Gd2MoO6 [C2/c] | Boltzmann equation in the hybrid HSE06 (remark: without scattering by spins) | ratio of the largest to the smallest principal lattice thermal conductivity at 300 K calculated with the HSE06 hybrid functional 1.34 | κ$_{L}$ along the lowest-κ$_{L}$ direction (HSE06, 300 K) 2.00 W/m-K | average lattice thermal conductivity at 300 K from the Boltzmann transport equation (HSE06) 2.26 W/m-K